Computed values

crystal	space group	system	method	formation energy [eV per atom]
CuKO4Rh2	P-3m1	-	r2SCAN+U	-1.11
Cu2(NO3)4·5H2O	C2/c	-	r2SCAN+rVV10	-0.74
Cd2CuInSe4	Cm	-	MACE-MPA-0 (machine-learned potential)	-0.51
CsKNaSb	P-3m1	-	r2SCAN+rVV10	-0.58
B2BaNa2O6Sr	C2/m	ordering with C2/m symmetry, 60% of pairs unlike	SevenNet-l3i5 (machine-learned potential)	-2.53
AuIn4Sb5	Imm2	-	DFT-PBEsol	0.01
AlCuHfNi	F-43m	-	DFT-PBEsol	-0.51
Ca2O4Zr	Pmc21	-	DFT-r2SCAN	-3.44